Compound; Symmetry; Case; Theory; Remark; Result
rhombohedral Sr₂Zr₇O₁₆; R-3; substitutional N impurity at the O site, site 6c at 0 0 0.43; r²SCAN with HSE06 band edges; further charges may be stable; "triple donor level (3+/2+) above E_v 1.48 eV; triple donor level (3+/2+) below E_c 4.19 eV; double donor level (2+/1+) above E_v 1.68 eV; double donor level (2+/1+) below E_c 3.99 eV; transition level (1+/1-) above E_v 2.06 eV; transition level (1+/1-) below E_c 3.61 eV"
YAlF6; Fm-3m; Zr on Y's site; HSE06 hybrid DFT; -; "donor level (1+/0) above E_v 7.22 eV; donor level (1+/0) below E_c 2.34 eV; acceptor level (0/1-) above E_v 9.34 eV; acceptor level (0/1-) below E_c 0.22 eV"